Calculated properties

When monoclinic Ca6Si2NH (P2_1/c) is calculated with r²SCAN, the calculated direct gap E_g^dir is 1.04 eV.